[PBEsol+DMFT] Co1 Rh2 (space group P-3m1), (10-10) slab, 4.6 Å thick layer: electronic specific heat coefficient Cel/T = 46.92 mJ/(mol K²)
[DFT-r2SCAN] As2 Ba1 Mg2 (space group Fddd): lowest zone-centre optic mode frequency (negative when imaginary) = 40.42 cm^-1, orientation-averaged linear thermal expansion coefficient αL(300 K) = 12.49 ppm/K, overall Grueneisen parameter (T = 300 K) = 1.265, Cp at 300 K = 118.45 J/(mol K), S_298.15 = 179.40 J/(mol K)
[DFT-r2SCAN] Mg3 Sb1 (space group I4/mmm): E_above_hull = 143 meV atom⁻¹, cohesive energy (E_coh) = 2.10 eV per atom, density of states at the Fermi level = 0.30 per eV per atom, band value of the electronic specific heat coefficient = 2.84 mJ/(mol K²), mass per unit volume = 3.56 g cm⁻³, formation energy E_f calculated with spin–orbit coupling (SOC) = -0.179 eV per atom
[r²SCAN, harmonic] Ag1 Ca3 Gd1 O16 Pd11 (space group Cm): ratio of upper to lower edge energy of the lowest-energy phonon gap with the r2SCAN meta-GGA (taken as 1 if gapless) = 1.08, vibrational zero-point energy at the r²SCAN level = 57.9 meV atom⁻¹, r2SCAN phonon entropy Sph(298 K) = 704 J/(mol K)
[DFT-r2SCAN] Ba2 Mg6 Zn3 (space group P-62m): E_above_hull = 84 meV atom⁻¹, cohesive energy (E_coh) = 1.76 eV per atom, density of states at the Fermi level = 0.94 per eV per atom, band value of the electronic specific heat coefficient = 24.4 mJ/(mol K²), mass per unit volume = 3.37 g cm⁻³
[DFT-r2SCAN] La7Co2Ga2 (space group Cmmm): E_above_hull = 116 meV atom⁻¹, cohesive energy (E_coh) = 4.06 eV per atom, density of states at the Fermi level = 0.84 per eV per atom, band value of the electronic specific heat coefficient = 21.8 mJ/(mol K²), mass per unit volume = 6.40 g cm⁻³
[DFT-r2SCAN] Ni3 Si2 Sr2 (space group Pmma): E_above_hull = 63 meV atom⁻¹, cohesive energy (E_coh) = 4.30 eV per atom, density of states at the Fermi level = 0.62 per eV per atom, band value of the electronic specific heat coefficient = 10.22 mJ/(mol K²), mass per unit volume = 5.09 g cm⁻³
[PBEsol+DMFT] Cr3P4 (space group Immm): electronic specific heat coefficient Cel/T = 11.193 mJ/(mol K²)